{"compound": "orthorhombic Na2In3Pb3", "space_group": "#47", "method": "PBE", "cell volume V [Å³]": 227.3, "number of atoms in the cell": 8, "volume per atom [Å³]": 28.42}
{"compound": "orthorhombic LaYCuGe", "space_group": "#38", "method": "r2SCAN", "cell volume V [Å³]": 197.2, "number of atoms in the cell": 8}
{"compound": "cubic TaC", "space_group": "#216", "method": "r2SCAN", "cell volume V (8 atoms) [Å³]": 111.4}
{"compound": "trigonal Sn4CGe3", "space_group": "#156", "method": "HSE06", "cell volume V (Z = 1) [Å³]": 202.5}
{"compound": "tetragonal In2GeTe", "space_group": "#122", "method": "HISS", "cell volume V [Å³]": 513.5, "number of atoms in the cell": 16}
{"compound": "monoclinic Nb2V4N3", "space_group": "#5", "method": "PET-OMat-S (machine-learned potential)", "cell volume V [Å³]": 211.1, "number of formula units Z": 2}
{"compound": "L12 Pd3Fe", "method": "PW91", "cell volume V [Å³]": 58.88, "number of formula units Z": 1, "volume per atom [Å³]": 14.72}
{"compound": "PuSb4O12", "space_group": "Im-3", "method": "r2SCAN", "cell volume V (Z = 2) [Å³]": 440.0}
{"compound": "monoclinic PdNb2S6", "space_group": "#12", "method": "rev-vdW-DF2", "cell volume V (18 atoms) [Å³]": 344.5}
{"compound": "rhombohedral InGa3Al4Sb8", "space_group": "#160", "method": "PET-OMat-S (machine-learned potential)", "cell volume V (hexagonal axes) [Å³]": 1483, "number of formula units Z": 3}
{"compound": "Ag2Al2STe2Se", "space_group": "C2", "method": "PET-OMAD-S (machine-learned potential)", "cell volume V [Å³]": 411.1, "number of atoms in the cell": 16}
{"compound": "monoclinic ordered Mg0.75Cd0.25S0.75Se0.25", "space_group": "#8", "method": "PBEsol", "cell volume V [Å³]": 382.8, "number of atoms in the cell": 16}
{"compound": "Al3PO7", "space_group": "R3m", "method": "LDA", "cell volume V (hexagonal axes) [Å³]": 327.1, "number of atoms in the cell": 33}
{"compound": "tetragonal Rb2CaMgSb2", "space_group": "#115", "method": "SOGGA", "cell volume V (6 atoms) [Å³]": 216.1}
{"compound": "trigonal Sc2O2S", "space_group": "#164", "method": "r2SCAN", "cell volume V [Å³]": 67.55, "number of formula units Z": 1, "volume per atom [Å³]": 13.51}
{"compound": "La5RhSn4", "space_group": "Cmcm", "method": "r2SCAN", "cell volume V [Å³]": 1229, "number of atoms in the cell": 40}
{"compound": "tetragonal LiBF4", "space_group": "#111", "method": "r2SCAN+rVV10", "cell volume V (6 atoms) [Å³]": 66.12}
{"compound": "hexagonal MoSiC2", "space_group": "#186", "method": "LDA", "cell volume V (8 atoms) [Å³]": 89.98, "volume per atom [Å³]": 11.25}
{"compound": "tetragonal La2Fe2O3S2", "space_group": "#139", "method": "mBEEF", "cell volume V [Å³]": 294.5, "number of formula units Z": 2, "volume per atom [Å³]": 16.36}
{"compound": "orthorhombic ordered Ga0.75Al0.25As", "space_group": "#25", "method": "GFN1-xTB (tight binding)", "cell volume V (8 atoms) [Å³]": 187.2}
{"compound": "tetragonal YVO4", "space_group": "#125", "method": "PBEsol", "cell volume V [Å³]": 138.0, "number of formula units Z": 2}
{"compound": "Ta2VAl9", "space_group": "Fmmm", "method": "PBEsol", "cell volume V [Å³]": 740.4, "number of atoms in the cell": 48}
{"compound": "hexagonal UIr6Ge6", "space_group": "#191", "method": "r2SCAN", "remark": "not the ground state", "cell volume V (Z = 1) [Å³]": 209.5}
{"compound": "Mo3Al", "space_group": "Pm-3m", "method": "PBEsol", "cell volume V (Z = 1) [Å³]": 60.58}
{"compound": "triclinic Na7LiB4O10", "space_group": "#1", "method": "MACE-MPA-0 (machine-learned potential)", "cell volume V [Å³]": 256.9, "number of formula units Z": 1}
{"compound": "orthorhombic SiGe2", "space_group": "#20", "method": "Tersoff (force field)", "cell volume V [Å³]": 491.5, "number of formula units Z": 8, "volume per atom [Å³]": 20.48}
{"compound": "monoclinic Hf2Zr4B3C", "space_group": "#5", "method": "r2SCAN+SOC", "cell volume V [Å³]": 330.8, "number of formula units Z": 2, "volume per atom [Å³]": 16.54}
{"compound": "cubic MgRhH3", "space_group": "#221", "method": "PBEsol", "cell volume V [Å³]": 41.85, "number of formula units Z": 1}
{"compound": "hexagonal delafossite CuYO2", "method": "PBE+D2", "cell volume V [Å³]": 121.2, "number of formula units Z": 2}
{"compound": "orthorhombic Hf2Ti2Al3", "space_group": "#65", "method": "PBEsol", "cell volume V (14 atoms) [Å³]": 242.2, "volume per atom [Å³]": 17.30}
{"compound": "NiCoSi4", "space_group": "R-3m", "method": "PBE", "cell volume V (hexagonal axes, 18 atoms) [Å³]": 233.8}
{"compound": "rhombohedral Lu4C2TeSe", "space_group": "#160", "method": "PET-OMAD-S (machine-learned potential)", "cell volume V (hexagonal axes) [Å³]": 1153, "number of formula units Z": 6, "volume per atom [Å³]": 24.02}